DFT results

Compound & Symmetry & Theory & Result \\
\hline
Rb2NaNp3S8 & Pc & r2SCAN+rVV10 & volume of the unit cell (Z = 2) 864.6 Å³; volume per atom 30.88 Å³ \\
Hf2ZrCN & R3m & SevenNet-0 (machine-learned potential) & unit cell volume (hexagonal axes) 224.6 Å³; number of atoms in the cell 15 \\
CsCeNi4As4 & P4/mmm & r2SCAN & unit cell volume (10 atoms) 199.0 Å³; volume per atom 19.90 Å³ \\
CuIn & P63/mmc & r2SCAN & unit-cell volume (Z = 2) 74.38 Å³ \\